DFT results

Os2La3O10 (space group C2/m, monoclinic) / r²SCAN+DMFT at 600 K, paramagnetic, with an assumed rate for phonons / resistivity at 600 K by DMFT 1379 μΩ cm